First-principles data

| Compound | Space group | Theory | Result |
|---|---|---|---|
| PdGeS | Pca2₁ | r2SCAN+rVV10 | unit cell volume 204.7 Å³; number of formula units Z 4 |
| ordered Hf₀.₅Ti₀.₅O₂ | P-42₁m | SevenNet-0 (machine-learned potential) | unit cell volume (12 atoms) 140.5 Å³ |
| trinickel silicide | Pm-3m | GFN1-xTB (tight binding) | cell volume (4 atoms) 50.63 Å³ |
| RbCo₂Ta₃O₁₀ | P4/mmm | PBE+U | volume of the unit cell (Z = 1) 234.4 Å³ |
| Zn₄Ga₇O₄N₇HF | Pmn2₁ | HSE06+D3 | cell volume V (Z = 2) 534.2 Å³ |
| KSb | P2₁/c | LAK | volume of the unit cell 633.4 Å³; number of formula units Z 8 |
| NbPt₃ | Pm-3m | DFT (LDA) | cell volume (Z = 1) 60.59 Å³ |
| TiRu₂Al₃ | P4/mmm | DFT-r2SCAN | unit cell volume 85.70 Å³; number of atoms in the cell 6 |
| LiGdO₂ | R-3m | DFT-r2SCAN | unit cell volume (hexagonal axes, Z = 6) 297.6 Å³ |
| Li₂AgAl | F-43m | DFT-r2SCAN | cell volume 246.7 Å³; number of atoms in the cell 16 |
| Ga₈P₈H₃Cl₃ | C2/m | r2SCAN+rVV10 | cell volume V (Z = 4) 1755 Å³ |
| Ag₂BrI | P4₂cm | rVV10 | unit cell volume 252.3 Å³; number of formula units Z 2 |